* Hf2TiPt4Sb4 in I-42m, electron carriers: r²SCAN + SOC (remark: The undoped crystal's own electrons and holes change the coefficient by 10 μV/K or more up to 10¹⁸ per cm³ at 900 K, and the second set's often at heavier doping and lower temperature too. Those values hang on the gap, and on giving electrons and holes the same relaxation time. HSE06 gives these bands a gap of 1.19 eV) maximum S²σ/τ at 300 K 13 ×10¹⁰ W/(m K² s), maximum S²σ/τ at 600 K 33 ×10¹⁰ W/(m K² s), maximum S²σ/τ at 900 K 49 ×10¹⁰ W/(m K² s)
* MoNiRu2 in P4/mmm: r2SCAN meta-GGA NN Mo–Ru separation 2.64 Å, NN Ni–Ru separation 2.64 Å
* Ba3Sb2P in P-62m: r2SCAN meta-GGA largest principal value of the r2SCAN BTE lattice thermal conductivity tensor at 300 K 2.01 W/m-K
* ZnNpO4 in Cmmm: r2SCAN meta-GGA E_form -2.5 eV/atom
* Na2CoGeO4 in Pc: r²SCAN+U and HSE06 highest thickness-shear piezoelectric coupling K² 23.3 %, largest thin-film piezoelectric coefficient e31,f 1.09 C m⁻², max. energy harvesting FoM 18.1 GPa
* CaRuO4 in I41/a, -0.5% biaxial strain in the (001) plane: MACE-MPA-0 (machine-learned potential) min. optical phonon freq. at Γ (imag. as negative) 71.24 cm-1
* KRbSnI6 in Pc: PBEsol+D3(BJ) (remark: doubtful) hole eff. mass (directional harmonic avg.) 1.881 m0
* HgCr5Se8 in C2/m: HSE06 hybrid DFT theoretical bandgap Eg for a single spin orientation 2.28 eV